Simulation summary

| Crystal | Space group | Functional | Result |
|---|---|---|---|
| lautite (CuAsS) | - | r2SCAN+rVV10 | total magnetic moment 0.00 μB/formula unit |
| H₂Si₂O₃ | P321, no. 150 | r²SCAN | magnetic moment 0.00 μB/formula unit |